crystal	theory	energy relative to bcc [meV per atom]
palladium (Pd)	PET-OMat-S (machine-learned potential)	-38.96